brownmillerite Ca2MnAlO5
functional: DFT (PBE)
net spin moment: 0.00 Bohr magnetons per atom

RhAlSi [Pnma]
functional: r2SCAN meta-GGA
net spin moment: 0.00 Bohr magnetons per atom

Lu3Y2Pt2Pb [I-42m]
functional: r2SCAN meta-GGA
remark: the magnetic order is undecided
net spin moment: 0.04 Bohr magnetons per atom

BiGeTe3 [P-31m]
functional: r2SCAN+D4
net spin moment: 0.00 Bohr magnetons per atom